With PBEsol+DMFT at 600 K with a fixed double counting, we obtain for NiPd (space group P4/nmm) (double counting: fixed, kelvin: 600) a magnetic-ion PDOS normalized to the total DOS at the poorer DMFT gap edge (0 when the gap is absent or determined by a wide band) of 0.0 %.

With PBEsol+DMFT at 600 K, we obtain for SrCrO3 (space group #123) (double counting: following, kelvin: 600) a magnetic-ion PDOS normalized to the total DOS at the poorer DMFT gap edge (0 when the gap is absent or determined by a wide band) of 0.0 %.

With PBEsol+DMFT at 600 K with U = 5.2 eV and a fixed double counting, we obtain for VCrRh6 (space group #225) (u: 5.2, double counting: fixed, kelvin: 600) a magnetic-ion PDOS normalized to the total DOS at the poorer DMFT gap edge (0 when the gap is absent or determined by a wide band) of 0.0 %.

Calculations on Fe3Pt (space group #127) (double counting: fixed, kelvin: 600) with PBEsol+DMFT at 600 K with a fixed double counting yield a magnetic-ion PDOS normalized to the total DOS at the poorer DMFT gap edge (0 when the gap is absent or determined by a wide band) of 0.0 %.

With PBEsol+DMFT at 600 K with a fixed double counting, we obtain for ZrTiAs (space group I4/mmm) a magnetic-ion PDOS normalized to the total DOS at the poorer DMFT gap edge (0 when the gap is absent or determined by a wide band) of 0.0 %.

With PBEsol+DMFT at 600 K, we obtain for Sr2BiFeO6 (space group #155) (double counting: following, kelvin: 600) a magnetic-ion PDOS normalized to the total DOS at the poorer DMFT gap edge (0 when the gap is absent or determined by a wide band) of 0.0 %.

With PBEsol+DMFT at 600 K, we obtain for MnTcO3 (space group R3c) (double counting: following, kelvin: 600) a magnetic-ion PDOS normalized to the total DOS at the poorer DMFT gap edge (0 when the gap is absent or determined by a wide band) of 71 %.

With PBEsol+DMFT at 600 K with a fixed double counting, we obtain for Co2Cu (space group #166) (double counting: fixed, kelvin: 600) a magnetic-ion PDOS normalized to the total DOS at the poorer DMFT gap edge (0 when the gap is absent or determined by a wide band) of 0.0 %.

Calculations on Co3ZnN (space group #221) (double counting: fixed, kelvin: 600) with PBEsol+DMFT at 600 K with a fixed double counting yield a magnetic-ion PDOS normalized to the total DOS at the poorer DMFT gap edge (0 when the gap is absent or determined by a wide band) of 0.0 %.

Calculations on Li2CoSiO4 (space group I-4) (double counting: following, kelvin: 600) with PBEsol+DMFT at 600 K yield a magnetic-ion PDOS normalized to the total DOS at the poorer DMFT gap edge (0 when the gap is absent or determined by a wide band) of 75 % and a DMFT lasting moment m averaged over the Co sites of 2.9 μ_B.

Calculations on YCr4P2 (space group P42/mnm) (double counting: fixed, kelvin: 600) with PBEsol+DMFT at 600 K with a fixed double counting yield a magnetic-ion PDOS normalized to the total DOS at the poorer DMFT gap edge (0 when the gap is absent or determined by a wide band) of 0.0 %.

Calculations on LTO La2NiO4 (double counting: following, kelvin: 600) with PBEsol+DMFT at 600 K yield a magnetic-ion PDOS normalized to the total DOS at the poorer DMFT gap edge (0 when the gap is absent or determined by a wide band) of 0.0 %.

With PBEsol+DMFT at 600 K with a fixed double counting, we obtain for Mn5PtSn2 (space group #123) (double counting: fixed, kelvin: 600) a magnetic-ion PDOS normalized to the total DOS at the poorer DMFT gap edge (0 when the gap is absent or determined by a wide band) of 0.0 %.

Calculations on Sr2MnWO6 (space group P21/c) with PBEsol+DMFT at 600 K yield a magnetic-ion PDOS normalized to the total DOS at the poorer DMFT gap edge (0 when the gap is absent or determined by a wide band) of 0.0 % and a DMFT lasting moment m averaged over the Mn sites of 4.8 μ_B.

Calculations on FeAsSe (space group #31) (u: 6.4, double counting: fixed, kelvin: 600) with PBEsol+DMFT at 600 K with U = 6.4 eV and a fixed double counting yield a magnetic-ion PDOS normalized to the total DOS at the poorer DMFT gap edge (0 when the gap is absent or determined by a wide band) of 0.0 %.

With PBEsol+DMFT at 600 K, we obtain for LiCoF4 (space group #14) (double counting: following, kelvin: 600) a magnetic-ion PDOS normalized to the total DOS at the poorer DMFT gap edge (0 when the gap is absent or determined by a wide band) of 91 %.

Calculations on Mg3VO4 (space group #13) (double counting: following, kelvin: 600) with PBEsol+DMFT at 600 K yield a magnetic-ion PDOS normalized to the total DOS at the poorer DMFT gap edge (0 when the gap is absent or determined by a wide band) of 74 %.

With PBEsol+DMFT at 600 K with a fixed double counting, we obtain for MgCo2Sn (space group Fm-3m) (double counting: fixed, kelvin: 600) a magnetic-ion PDOS normalized to the total DOS at the poorer DMFT gap edge (0 when the gap is absent or determined by a wide band) of 0.0 %.

With PBEsol+DMFT at 600 K with a fixed double counting, we obtain for FeVTe (space group #216) (double counting: fixed, kelvin: 600) a magnetic-ion PDOS normalized to the total DOS at the poorer DMFT gap edge (0 when the gap is absent or determined by a wide band) of 0.0 %.

With PBEsol+DMFT at 600 K with a fixed double counting, we obtain for HfFe4P2 (space group #136) (double counting: fixed, kelvin: 600) a magnetic-ion PDOS normalized to the total DOS at the poorer DMFT gap edge (0 when the gap is absent or determined by a wide band) of 0.0 %.

With PBEsol+DMFT at 600 K with a fixed double counting, we obtain for Ni4PdPt (space group #12) (double counting: fixed, kelvin: 600) a magnetic-ion PDOS normalized to the total DOS at the poorer DMFT gap edge (0 when the gap is absent or determined by a wide band) of 0.0 %.

With PBEsol+DMFT at 600 K with U = 10 eV, we obtain for cubic LaMn7O12 (u: 10.0, double counting: following, kelvin: 600) a magnetic-ion PDOS normalized to the total DOS at the poorer DMFT gap edge (0 when the gap is absent or determined by a wide band) of 0.0 %.

Calculations on MnTcBr6 (space group #146) (double counting: following, kelvin: 600) with PBEsol+DMFT at 600 K yield a magnetic-ion PDOS normalized to the total DOS at the poorer DMFT gap edge (0 when the gap is absent or determined by a wide band) of 26 %.

Calculations on SmMnCoSiC (space group #38) with PBEsol+DMFT at 600 K with a fixed double counting (remark: 4f levels left out) yield a magnetic-ion PDOS normalized to the total DOS at the poorer DMFT gap edge (0 when the gap is absent or determined by a wide band) of 0.0 %.

Calculations on Fe7As (space group I4/mmm) (double counting: fixed, kelvin: 1200) with PBEsol+DMFT at 1200 K with a fixed double counting yield a magnetic-ion PDOS normalized to the total DOS at the poorer DMFT gap edge (0 when the gap is absent or determined by a wide band) of 0.0 %.

Calculations on CrBr3 (space group R-3) (double counting: following, kelvin: 600) with PBEsol+DMFT at 600 K yield a magnetic-ion PDOS normalized to the total DOS at the poorer DMFT gap edge (0 when the gap is absent or determined by a wide band) of 62 % and a DMFT lasting moment m averaged over the Cr sites of 3.1 μ_B.

With PBEsol+DMFT at 600 K with a fixed double counting, we obtain for Fe3Ir3Ga2 (space group #115) (double counting: fixed, kelvin: 600) a magnetic-ion PDOS normalized to the total DOS at the poorer DMFT gap edge (0 when the gap is absent or determined by a wide band) of 0.0 % and a DMFT lasting moment m averaged over the Fe sites of 2.5 μ_B.

With PBEsol+DMFT at 600 K, we obtain for MnV3O4 (space group #139) (double counting: following, kelvin: 600) a magnetic-ion PDOS normalized to the total DOS at the poorer DMFT gap edge (0 when the gap is absent or determined by a wide band) of 81 %.

Calculations on Ba4Cu3ReO12 (space group #166) (double counting: following, kelvin: 600) with PBEsol+DMFT at 600 K yield a magnetic-ion PDOS normalized to the total DOS at the poorer DMFT gap edge (0 when the gap is absent or determined by a wide band) of 0.0 %.